PBE predicts that ordered Ta0.5Nb0.5Ni3 (space group Pmm2) has a unit cell volume (8 atoms) of 98.95 Å³ and a volume per atom of 12.37 Å³.